Simulation summary

Calculations on Br1 Cl3 I2 Rb2 Te1 (space group Cm, No. 8) with hybrid DFT (HSE06) yield a unit cell volume of 699.9 Å³, a number of formula units Z of 2 and a volume per atom of 38.88 Å³. With DFT (PBE), we obtain for In2 La2 Li1 Zn1 (space group P6̄m2, No. 187) a unit cell volume (6 atoms) of 158.5 Å³ and a volume per atom of 26.41 Å³. With DFT (PBEsol), we obtain for CaRu2S5O (space group Cm) a unit cell volume of 288.5 Å³, a number of formula units Z of 2 and a volume per atom of 16.03 Å³. Calculations on Mg1 O4 Sn3 (space group I4mm, No. 107) with r2SCAN+D3(BJ) yield a unit cell volume (16 atoms) of 268.8 Å³. Calculations on Ga14 Li3 (space group R3m, No. 160) with r2SCAN+rVV10 yield a unit cell volume (hexagonal axes) of 996.0 Å³ and a number of atoms in the cell of 51. With DFT (r2SCAN), we obtain for Ca2 O20 Po1 Si8 (space group I422, No. 97) a unit cell volume (Z = 2) of 812.8 Å³ and a volume per atom of 13.11 Å³. With r2SCAN+rVV10, we obtain for Ca1 Eu1 Li4 Si2 (space group R3̄m, No. 166) a unit cell volume (hexagonal axes) of 430.8 Å³, a number of atoms in the cell of 24 and a volume per atom of 17.95 Å³. With revPBE, we obtain for Cu1 La1 O1 Sb1 (space group P4/nmm, No. 129) a unit cell volume (Z = 2) of 171.6 Å³. With hybrid DFT (HSE06), we obtain for Ga1 Na1 S1 Se2 (space group Cm, No. 8) a unit cell volume (10 atoms) of 240.8 Å³ and a volume per atom of 24.08 Å³. With DFT (r2SCAN), we obtain for Hg1 Mg1 S2 (space group R3̄m, No. 166) a unit cell volume (hexagonal axes, 12 atoms) of 289.6 Å³. With MS2, we obtain for GaAl2N3 (space group Imm2) a unit cell volume (Z = 2) of 127.6 Å³. Calculations on NaGaO2 (space group R-3m) with r2SCAN+rVV10 yield a unit cell volume (hexagonal axes, Z = 3) of 121.2 Å³. Calculations on Ge3 S1 Te5 (space group P3m1, No. 156) with rVV10 yield a unit cell volume (Z = 1) of 251.7 Å³. With r2SCAN+rVV10, we obtain for BaSc3Sb (space group I4/mmm) a unit cell volume of 595.0 Å³ and a number of formula units Z of 4. Calculations on Hf3 N2 Zr1 (space group Cc, No. 9) with DFT (PBE) yield a unit cell volume of 375.1 Å³ and a number of formula units Z of 4. Calculations on Al5 As2 N2 Sb1 (space group R3m, No. 160) with DFT (r2SCAN) yield a unit cell volume (hexagonal axes, Z = 3) of 551.7 Å³.